Compound	Space group	experiment	Functional	Result
F2OSn2	#12	density = 5.11 g/cm³ (single crystal, measured density)	r²SCAN+rVV10	mass per unit volume 5.37 g/cm3; decomposition energy (negative if stable) 12 meV per atom; E_coh 4.35 eV/atom
uranium arsenide (UAs)	#166	UAs (Fm-3m): cohesive energy = 5.421 eV per atom (heats of formation); UAs (face-centred cubic, Fm-3m): density = 10.77 g/cm³	r2SCAN	mass per unit volume 10.12 g/cm3; decomposition energy (negative if stable) -245 meV per atom; E_coh 5.37 eV/atom; Fermi-level density of states 0.57 per eV per atom